First-principles data

compound & symmetry & system & theory & lowest zone-centre optic mode frequency (negative when imaginary) [1/cm] \\
\hline
V$_2$TaSn & Cmcm, no. 63 & ε$_{biax}$ = -0.75% in the (001) plane & PET-OMat-S (machine-learned potential) & 86.79 \\
CdZn$_4$SeTe$_4$ & R3m, no. 160 & ε$_{biax}$ = +1.2% in the (10$\bar{1}$0) plane & PET-MAD-S 1.6 (machine-learned potential) & 27.56 \\
Co3AsO8 & R-3m & - & PET-OMat-S (machine-learned potential) & 177.2 \\
Ba$_2$LaTaO$_6$ & R$\bar{3}$, no. 148 & - & PBEsol & 31.53 \\